Computed values

HSEsol gives K$_{2}$V$_{4}$O$_{10}$(TeO$_{3}$) (space group #1) a heat of formation of -2.19 eV atom⁻¹.
r2SCAN predicts that PrPt2B2C (space group I4/mmm) has an average interband contribution to Im(ε) in the 800–2500 nm range of 10.
HSE06 predicts that C$_{4}$H$_{6}$CuO$_{5}$ (space group #31) has a theoretical energy band gap of an isolated layer of 4.13 eV.
r2SCAN+U predicts that NiMnO$_{2}$(OH) (space group #36) has a stiffness coefficient c$_{11}$ of 337 GPa, a stiffness coefficient c$_{12}$ of 86.6 GPa, a stiffness coefficient c$_{13}$ of 79.9 GPa, a stiffness coefficient c$_{22}$ of 281 GPa, a stiffness coefficient c$_{23}$ of 94.3 GPa and a stiffness coefficient c$_{33}$ of 201 GPa.
r2SCAN gives Li$_{3}$NpV$_{2}$Se$_{6}$ (space group #2) a net spin moment of 0.67 μB/atom.
r2SCAN+rVV10 predicts that KVBrCl$_{6}$ (space group #5) has an energy above the ground-state hull of 56 meV per atom, a crystal binding energy relative to isolated atoms of 3.03 eV atom⁻¹ and a density of 2.45 g/cm3.
r2SCAN gives Y2IrPtIn4 (space group Amm2) a σ$_{abs}$/V for a small spherical nanoparticle in water at λ = 400–700 nm of 16 μm²/μm³ and a σ$_{abs}$/V for a small spherical nanoparticle in water at λ = 700–1350 nm of 5.7 μm²/μm³.
r2SCAN+rVV10 gives Ca$_{6}$As$_{2}$PI$_{3}$ (space group #12) an avg. Bader charge (Ca) of 1.45 e, an avg. Bader charge (As) of -2.03 e, an avg. Bader charge (P) of -2.06 e and an avg. Bader charge (I) of -0.86 e.
r2SCAN + SOC gives n-type carriers in C$_{4}$H$_{14}$F$_{5}$N$_{2}$Sc (space group #72) a Seebeck coefficient at room temperature and a carrier concentration of 1e+18 cm⁻³ of -784 μV K⁻¹, a Seebeck coefficient at room temperature and a carrier concentration of 1e+19 cm⁻³ of -586 μV K⁻¹, a Seebeck coefficient at room temperature and a carrier concentration of 1e+20 cm⁻³ of -387 μV K⁻¹ and a Seebeck coefficient at room temperature and a carrier concentration of 1e+21 cm⁻³ of -186 μV K⁻¹.
r2SCAN predicts that KNaTiF6 (space group P312) has an abs(C$_{Q}$) for Na of 1.73 MHz, a highest Na NQR frequency of 0.863 MHz, a principal component of the electric field gradient at the titanium site of 0.59 ×10²¹ V/m², a Ti quadrupolar asymmetry parameter η$_{Q}$ of 0.00, an abs(C$_{Q}$) for Ti of 3.51 MHz and a highest Ti NQR frequency of 0.753 MHz.
HSE06 + SOC predicts that hole-type charge carriers in CaMg$_{5}$Bi$_{4}$ (space group #164) has a Seebeck coefficient at 900 K and a carrier concentration of 1e+18 cm⁻³ of -75 μV K⁻¹ and a Seebeck coefficient at 900 K and a carrier concentration of 1e+19 cm⁻³ of -66 μV K⁻¹.
r2SCAN predicts that scheelite-type NaTcO$_{4}$ (space group #88) has a stiffness coefficient c$_{11}$ of 55.4 GPa, a stiffness coefficient c$_{12}$ of 14.8 GPa, a stiffness coefficient c$_{13}$ of 24.2 GPa, a stiffness coefficient c$_{33}$ of 53.4 GPa, a stiffness coefficient c$_{44}$ of 16.1 GPa and a stiffness coefficient c$_{66}$ of 14.6 GPa.
PBEsol gives HfTiAs (space group #35) (2 + 2 superlattice) an average volume per atom of 17.2 Å^3/atom.
r2SCAN+U and HSE06 predicts that FeCrTeO6 (space group P42nm) has a stiffness coefficient c$_{11}$ of 274 GPa, a stiffness coefficient c$_{12}$ of 182 GPa, a stiffness coefficient c$_{13}$ of 146 GPa, a stiffness coefficient c$_{33}$ of 436 GPa, a stiffness coefficient c$_{44}$ of 114 GPa and a stiffness coefficient c$_{66}$ of 203 GPa.
r2SCAN predicts that TaZr$_{2}$TiN$_{4}$ (space group #25) (on the lattice of HfZr2TiN4) has a mean distance to the closest neighbouring atom of 2.221 Å and an average Ta-site bond length (6 nearest neighbors) of 2.206 Å.
full matrix elements in PBEsol, on HSE06's bands predicts that SrZn$_{2}$O$_{3}$ (space group #71) has an electron mobility μ$_{e}$ (full matrix elements) of 130 cm2/V·s.
r2SCAN gives half-Heusler LiCdP (space group #216) an average volume per atom of 18.8 Å^3/atom.
HSE06 + SOC predicts that electrons in Ge7Si9 (space group P1) has a peak thermoelectric power factor per relaxation time at room temperature of 15 ×10¹⁰ W/(m K² s), a peak thermoelectric power factor per relaxation time at 600 K of 35 ×10¹⁰ W/(m K² s) and a peak thermoelectric power factor per relaxation time at 900 K of 65 ×10¹⁰ W/(m K² s).
r2SCAN gives Ca$_{6}$Pd$_{2}$In (space group #71) a N(E$_{F}$) of 0.59 per eV per atom.
r2SCAN+U gives Rb$_{2}$LiFeF$_{6}$ (space group #225) a shear modulus G of 22.5 GPa, an E-modulus of 58.7 GPa, a Poisson's ratio (μ) of 0.30, a density of 4.19 g/cm3, a bulk modulus of 49.8 GPa and a universal anisotropy factor A$_{U}$ of 2.7.
MACE-MPA-0 (machine-learned potential) gives CsCoS2 (space group Immm) (remark: doubtful: it relaxed to a cell whose proportions differ from the given one's by over 8%) a heat of formation of -0.71 eV atom⁻¹.
r2SCAN+rVV10 gives Fr$_{3}$K(TeO$_{3}$)$_{2}$ (space group #164) an energy above the ground-state hull of 0.0 meV per atom, a density of 5.85 g/cm3 and a DFT+SOC formation energy of -1.629 eV atom⁻¹.
r2SCAN predicts that the (001) surface plane of YCoGe$_{2}$ (space group #63) (terminated by YCoGe$_{2}$ over YCoGe$_{2}$) has a work function Φ of 4.19 eV.
r2SCAN gives La$_{3}$Ir$_{4}$Zn$_{7}$ (space group #12) an unscreened free-electron (Drude) plasma energy of 3.19 eV, a lowest principal unscreened plasma frequency of 2.32 eV, a lowest plasmon frequency of 13.67 eV, a −ε$_{1}$/ε$_{2}$ at 633 nm of 0.07, a solar absorptance of an opaque sample of 39 % and a VLT (10 nm film) of 20 %.